First-principles data

Task: estimate the r²SCAN result for half-Heusler YPdSb.
Answer: unit cell volume 284.5 Å³, number of formula units Z 4 and volume per atom 23.71 Å³

Task: estimate the optB88-vdW result for potassium azide (R-3m).
Answer: unit cell volume (hexagonal axes) 242.3 Å³ and number of formula units Z 3

Q: What does GGA-PBEsol give for KTlO2 (Fd-3m)?
A: The unit cell volume is 881.5 Å³ and the number of formula units Z is 8.

Q: What does PET-OMat-S (machine-learned potential) give for monostrontium ruthenate (Imma)?
A: The unit cell volume is 248.6 Å³ and the number of formula units Z is 4.